DFT results

[r²SCAN] FeB-type YCu (Pnma): volume of the unit cell (8 atoms) = 172.2 Å³